Computed values

When monoclinic Cd5Zn5S2Se8 [Cm] is calculated with DFT (PBE), the conventional cell volume (40 atoms) is 1033 Å³.
We ran DFT (PBEsol) on cuprite-type Ag2O and found that its conventional cell volume is 104.0 Å³ and its number of atoms in the cell is 6.
We ran r2SCAN meta-GGA on monoclinic copper mercury sulfide (Cu9Hg2S7) [C2] and found that its conventional cell volume is 623.9 Å³ and its number of atoms in the cell is 36.
When hexagonal magnesium nickel germanide (Mg2Ni9Ge8) [P6/mmm] is calculated with r2SCAN meta-GGA, the conventional cell volume is 252.9 Å³ and the number of formula units Z is 1.